DFT results

Compound  Space group  Case  Theory  Remark  Result
LiMgSbO4  Imma  -  r²SCAN shifted to the HSE06 gap  -  refractive index na at 589 nm 1.74; n (E ∥ b, λ = 589 nm) 1.80; RI at 589 nm (along c) 1.80
cubic MgPtCuIn  F-43m, no. 216  -  DFT (r2SCAN)  -  volume 16.2 Å^3/atom
morinite (NaCa2Al2(PO4)2(OH)F4·2H2O)  -  300 K  DFT (r2SCAN)  -  lattice thermal conductivity 2.7 W/m·K; kL (no isotope scattering) 2.7 W/m·K; κL at 100 nm grain size 2.2 W/m·K; lattice component of thermal diffusivity 1.0 mm²/s; volumetric heat capacity at constant volume 2.56 MJ/(m³ K); anharmonic linewidth/frequency (heat-capacity-weighted, %) 2.1
TiRhPdSn  I-4m2  -  DFT (r2SCAN)  -  Vzz at the Ti nucleus 1.76 ×10²¹ V/m²; η of the EFG at Ti 0.00; unsigned quadrupole coupling constant (QCC) of Ti 10.5 MHz; highest pure quadrupole resonance frequency of titanium 2.25 MHz; Vzz at the Rh nucleus -2.23 ×10²¹ V/m²; η of the EFG at Rh 0.00
trigonal BaSrCaMgSi2O8  P3m1, no. 156  -  DFT (r2SCAN)  -  me* (∥ ab) 0.41 m₀; me*[001] 0.55 m₀
Fm-3m NbN(100) on P4/nmm NdOCl(001)  -  -  r²SCAN+rVV10  -  shortest interatomic distance across the interface 2.86 angstrom; dipole potential step across the interface 0.0358 eV
VClBr3  Pmn21  -  HSE06+D3(BJ)  -  maximum local spin moment 0.958 Bohr magnetons
Mg3TcN4  P-1  -  DFT (r2SCAN)  -  volume 10.1 Å^3/atom
tetragonal Ti4Cr  I4/m, no. 87  -  SevenNet-l3i5 (machine-learned potential)  -  bulk elastic modulus 108 GPa
C10H8N14Zn  P-1  (1-10) surface, ending in N over half a plane of H, N (out of CN), CH (out of ZnC2H2N3), N, 2 C (out of C2N), N, N (out of C2N), C, H, ZnCHN3 (out of ZnC2H2N3), H, N, C (out of CN), half a plane of H, HN4, C, C and CH  r²SCAN+rVV10  -  surface relaxation Δz of the outer N atoms (relative to the slab center, outward positive) 0.23 angstrom
orthorhombic ZrSn2  Cmcm, no. 63  -  DFT (r2SCAN)  -  density of states within about 0.2 eV of the Fermi energy 0.315 states/eV per atom
Ga2SiO5  P-1  -  DFT (r2SCAN)  -  maximum directional lattice thermal conductivity at 300 K from the Boltzmann transport equation with r2SCAN 9.33 W/m·K
monoclinic La6Ni2Ir  P2_1/c, no. 14  -  DFT (r2SCAN)  -  ⟨V_Bader⟩(La) 30.5 Å^3; ⟨V_Bader⟩(Ni) 28.4 Å^3; ⟨V_Bader⟩(Ir) 32.0 Å^3
Fr2MnSe2  Ibam  -  r²SCAN+rVV10  -  absolute local spin moment on Mn including SOC 4.21 Bohr magnetons
hexagonal titanium ditelluride (TiTe2)  P6_3mc, no. 186  +4.5% (0001) biaxial strain  HSE06+D3(BJ)  -  softest optical mode frequency at q = 0 (negative if unstable) 29.25 cm⁻¹
rhombohedral ScInSe2  R3m, no. 160  N incorporated on the Se sublattice, Wyckoff 3a (0, 0, 0.6), at the chemical potential limit that most favors the defect  r²SCAN+rVV10 with HSE06 band edges  -  defect formation energy of the 0 charge state for EF at the valence band edge 0.89 eV; defect formation energy of the -1 charge state for EF at the valence band edge 0.89 eV
orthorhombic Sc2Ni2Zn  Immm, no. 71  -  DFT (r2SCAN)  -  imaginary part of the interband dielectric function at 0.5 eV 57; imaginary part of the interband dielectric function at 0.75 eV 41; imaginary part of the interband dielectric function at 1 eV 30; imaginary part of the interband dielectric function at 1.25 eV 25; imaginary part of the interband dielectric function at 1.5 eV 22; imaginary part of the interband dielectric function at 2 eV 18
Ni14BeGe5  P4/nmm  -  DFT (r2SCAN)  -  volume 10.9 Å^3/atom
monoclinic Cs3CeSb2Te6  C2/m, no. 12  -  r²SCAN+rVV10  -  electron effective mass 4.00 m₀
rhombohedral Tl2BaTe2  R-3m, no. 166  -  r²SCAN+rVV10  -  Vzz at the Tl nucleus 0.44 ×10²¹ V/m²; η of the EFG at Tl 0.00; Vzz at the Ba nucleus -0.125 ×10²¹ V/m²; η of the EFG at Ba 0.00; unsigned quadrupole coupling constant (QCC) of Ba 0.713 MHz; highest pure quadrupole resonance frequency of barium 0.357 MHz
tetragonal AmScSb  P4/nmm, no. 129  -  r²SCAN+rVV10  -  Am local moment 6.78 Bohr magnetons; Sc local moment 0.79 Bohr magnetons; Sb local moment -0.08 Bohr magnetons
BaTe2O6  Cmcm  N on O's site, site 4c at 0 0.95 0.25  r²SCAN with HSE06 band edges  -  acceptor ionization energy (0/-) 1.06 eV; (0/-) charge transition level below the CBM 2.27 eV
NiGe(001)/CdP2(100) interface  -  -  r²SCAN+rVV10  -  shortest interatomic distance across the interface 2.26 angstrom; dipole potential step across the interface 0.650 eV
Ho(10-10)/trigonal SiO2(10-10) interface  -  -  r²SCAN+rVV10 with HSE06 band edges  this method failed a lab check: a barrier's change between two metals on one substrate; 4f levels left out  n-type Schottky barrier 1.78 eV; p-type Schottky barrier 6.09 eV